Computed values

Sc6GeS5 (C2/m) / r2SCAN / conventional cell volume 438.2 Å³ / number of atoms in the cell 24
SC16 gallium monoarsenide (Pa$\bar{3}$) / PBE+D3(BJ) / conventional cell volume 336.1 Å³ / number of formula units Z 8
hexagonal Y$_{4}$Fe$_{4}$Co$_{12}$B$_{3}$C (P$\bar{6}$m2) / r2SCAN / conventional cell volume 299.5 Å³ / number of atoms in the cell 24 / volume per atom 12.48 Å³
CaO2 (I4/mmm) / MACE-MPA-0 (machine-learned potential) / conventional cell volume (Z = 2) 76.90 Å³ / volume per atom 12.82 Å³
Fr4BiAsSb4 (Fmm2) / PET-MAD-S 1.6 (machine-learned potential) / conventional cell volume (Z = 4) 2072 Å³
CS2 (Cmce) / LDA (remark: doubtful: it relaxed to a cell whose proportions differ from the given one's by over 8%) / conventional cell volume (12 atoms) 257.5 Å³
orthorhombic CoNi$_{2}$Cu$_{3}$Zn$_{3}$Al$_{3}$ (Cmm2) / SevenNet-0 (machine-learned potential) / conventional cell volume (Z = 2) 303.8 Å³ / volume per atom 12.66 Å³
In6N4PAs (P3m1) / PBEsol / conventional cell volume 224.6 Å³ / number of formula units Z 1
LiCu2F5 (Cmcm) / MACE-MPA-0 (machine-learned potential) / conventional cell volume 408.4 Å³ / number of formula units Z 4 / volume per atom 12.76 Å³
tetragonal Rb$_{2}$CaBr$_{2}$F$_{2}$ (I4/mmm) / r2SCAN+rVV10 / conventional cell volume 356.0 Å³ / number of atoms in the cell 14
CaMg2Pt3 (P4/mmm) / r2SCAN / conventional cell volume 101.6 Å³ / number of formula units Z 1
trigonal Pt$_{2}$S$_{3}$Se (P3m1) / PBE+D3(BJ) / conventional cell volume 229.4 Å³ / number of formula units Z 2 / volume per atom 19.12 Å³
Ca₂IrZnO₆ (R3) / PBEsol / conventional cell volume (hexagonal axes) 350.7 Å³ / number of formula units Z 3
monoclinic Pt$_{4}$SeS$_{7}$ (Pm) / HSE06+D3 / conventional cell volume 233.4 Å³ / number of atoms in the cell 12
tetragonal MgSc$_{2}$Pd$_{3}$ (P4/mmm) / MACE-MPA-0 (machine-learned potential) / conventional cell volume 105.2 Å³ / number of atoms in the cell 6
InGa3P3Sb (P3m1) / MS1 / conventional cell volume 191.4 Å³ / number of atoms in the cell 8 / volume per atom 23.92 Å³
Co25Al4 (I-43m) / r2SCAN / conventional cell volume (Z = 2) 647.9 Å³ / volume per atom 11.17 Å³
tetragonal CsBe$_{4}$P$_{3}$ (P4/mmm) / GAM / conventional cell volume (Z = 1) 135.2 Å³ / volume per atom 16.90 Å³
tetragonal ZrPt$_{7}$Ge$_{2}$ (I4/mmm) / PBEsol / conventional cell volume (Z = 2) 324.2 Å³
trigonal Mg$_{2}$CoO$_{3}$ (P$\bar{3}$m1) / rigid-ion Morse (force field) / conventional cell volume 57.21 Å³ / number of atoms in the cell 6 / volume per atom 9.535 Å³
cubic NaLi$_{7}$O$_{4}$ (P$\bar{4}$3m) / rSCAN / conventional cell volume 107.4 Å³ / number of formula units Z 1
monoclinic Y$_{2}$AlBN$_{4}$ (Cm) / MACE-MPA-0 (machine-learned potential) / conventional cell volume 214.9 Å³ / number of formula units Z 2
orthorhombic In$_{4}$P$_{2}$BiSb (Pmm2) / AM05 / conventional cell volume (8 atoms) 245.6 Å³ / volume per atom 30.71 Å³
monoclinic aluminum orthoniobate / SevenNet-l3i5 (machine-learned potential) / conventional cell volume 293.6 Å³ / number of atoms in the cell 24